Computed values

Crystal	Symmetry	Method	Result
orthorhombic BaAg2SnS4	I222	r2SCAN meta-GGA	unit cell volume (16 atoms) 409.0 Å³
trigonal La2Pd6Sn	P-3m1	r2SCAN meta-GGA	cell volume (Z = 1) 180.2 Å³